Computed values

r2SCAN gives NaZnAl2N3 in No. 14 a magnetic moment per formula unit of 0.00 μB.
r²SCAN+rVV10 gives Ca2SbCl in No. 166 a magnetic moment per formula unit of 0.00 μB.
r2SCAN predicts that Fe5Si2B in I4/mcm has a magnetic moment per formula unit of 0.00 μB.
r2SCAN predicts that EuAl2Ga2 in No. 139 has a magnetic moment per formula unit of 7.07 μB.
r2SCAN predicts that Li2LaIrH8 in No. 147 has a magnetic moment per formula unit of 0.00 μB.
r2SCAN gives LuB in No. 63 a magnetic moment per formula unit of 0.00 μB.
r²SCAN+rVV10 predicts that Ca3CdO4 in No. 123 has a magnetic moment per formula unit of 0.00 μB.
r2SCAN gives Nb3F7 in No. 174 a magnetic moment per formula unit of 0.00 μB.
r2SCAN gives Ti2Zn3Si in Pmc21 a magnetic moment per formula unit of 0.00 μB.
r2SCAN gives CdGeN2 in No. 26 a magnetic moment per formula unit of 0.00 μB.
r²SCAN+rVV10 gives LiCdBS3 in No. 9 a magnetic moment per formula unit of 0.00 μB.
r²SCAN+rVV10 predicts that SrC3 in No. 166 has a magnetic moment per formula unit of 0.00 μB.